First-principles data

- NaSCN·2H2O (C2/c), n-type carriers: HSE06 + SOC thermopower S with 1e+18 carriers/cm³ at 600 K -543 μV K⁻¹, thermopower S with 1e+19 carriers/cm³ at 600 K -347 μV K⁻¹, thermopower S with 1e+20 carriers/cm³ at 600 K -169 μV K⁻¹, thermopower S with 1e+21 carriers/cm³ at 600 K -74 μV K⁻¹
- 6H-perovskite Ba3MgSb2O9, p-type transport: HSE06 + SOC thermopower S with 1e+18 carriers/cm³ at 600 K 772 μV K⁻¹, thermopower S with 1e+19 carriers/cm³ at 600 K 574 μV K⁻¹, thermopower S with 1e+20 carriers/cm³ at 600 K 379 μV K⁻¹, thermopower S with 1e+21 carriers/cm³ at 600 K 201 μV K⁻¹
- Sr3Zn2P4 (C2/m), p-type transport: r²SCAN + SOC (remark: The undoped crystal's own electrons and holes change the coefficient by 10 μV/K or more up to 10²⁰ per cm³ at 300 K, up to 10²⁰ at 600 K and up to 10²⁰ at 900 K, and the second set's often at heavier doping and lower temperature too. Those values, of which some even have their sign reversed, hang on the overlap, and on giving electrons and holes the same relaxation time. r2SCAN can close a real gap. HSE06 gives these bands a gap of 0.26 eV) thermopower S with 1e+18 carriers/cm³ at 600 K -3 μV K⁻¹, thermopower S with 1e+19 carriers/cm³ at 600 K 1 μV K⁻¹, thermopower S with 1e+20 carriers/cm³ at 600 K 41 μV K⁻¹, thermopower S with 1e+21 carriers/cm³ at 600 K 26 μV K⁻¹
- Sr2ZnSbN (P2_1/m), p-type transport: r²SCAN + SOC (remark: The undoped crystal's own electrons and holes change the coefficient by 10 μV/K or more up to 10¹⁹ per cm³ at 900 K, and the second set's often at heavier doping and lower temperature too. Those values hang on the gap, and on giving electrons and holes the same relaxation time. r2SCAN usually makes a gap too narrow. HSE06 gives these bands a gap of 1.00 eV) thermopower S with 1e+18 carriers/cm³ at 600 K 492 μV K⁻¹, thermopower S with 1e+19 carriers/cm³ at 600 K 305 μV K⁻¹, thermopower S with 1e+20 carriers/cm³ at 600 K 138 μV K⁻¹